First-principles data

| compound | symmetry | theory | result |
|---|---|---|---|
| BaO6RuSb | P312 | r2SCAN shifted to the HSE06 gap | ordinary index no at 589 nm (E ⊥ c) 2.25; refractive index along the c axis at 589 nm 2.06 |
| CaPb4S5 | Immm | DFT-HSE06 | atomic volume 26 Å3/atom |
| Ge2IrRhTa2 | Pm | DFT-r2SCAN | m*_DOS (electrons) 0.66 mₑ; conduction band effective density of states Nc at room temperature 1.3e+19 cm^-3; energy separation between the two lowest conduction bands 0.00 eV; hole effective mass 0.84 mₑ; valence band DOS mass 1.8 mₑ; Nv at room temperature 5.9e+19 cm^-3 |
| CdHgSeTe | R3m | DFT-HSE06 | computed energy gap 0.4 eV |